{"formula": "Cs4KPu3O12", "sg": "Immm", "xc": "DFT-HSE06", "calculated energy band gap [eV]": 2.15}
{"formula": "Hg2Se5", "sg": "C2", "case": "temperature: 600, bands: hse06, carriers: electrons, doping: 19", "xc": "AMSET without the carriers' screening of phonons (r²SCAN's bands fitted to HSE06's, with spin-orbit coupling)", "n-type Seebeck coefficient S (10¹⁹ cm⁻³, 600 K, AMSET) [μV/K]": -478}